Calculated properties

formula, symmetry, system, measured, theory, result
CsErSiS4, P212121, -, -, hybrid DFT (HSE06), clamped-ion dielectric permittivity ε(∞) 4.20; refraction index 2.05; birefringence Δn 0.188; sub-bandgap reflectance 0.119; electronic polarisability 22.5 Å³ per formula unit
Ti2TaSn, Fm-3m, -, -, DFT (r2SCAN), formation energy per atom -0.2 eV atom⁻¹
ReN2, P21/c, -, -, "PBEsol, at 300 K with vibrations", mean atomic volume at T = 300 K from the PBEsol functional with lattice vibrations 8.91 Å³ per atom
Mn3Re2O10, R-3m, -, -, r2SCAN+rVV10, crystallographic density D_x 4.82 g cm⁻³; signed distance to the hull of all other phases (positive above) 164 meV/atom; cohesive energy per atom 5.44 eV atom⁻¹
Pa3Ge2, P4/mbm, -, -, DFT (r2SCAN), formation energy per atom -0.5 eV atom⁻¹
Cs2Hf3Se6, P21/c, no spin, -, r2SCAN+rVV10, formation energy per atom -1.6 eV atom⁻¹
NaFe2Mo3O12, P-1, -, -, hybrid DFT (HSE06), largest absolute integrated magnetization in any Fe atomic sphere 4.04 μ_B
CuTa2O6, P-1, -, CuTa2O6 (phase not stated): band gap = 2.4 eV (approximate), hybrid DFT (HSE06), calculated electronic band gap 3.9 eV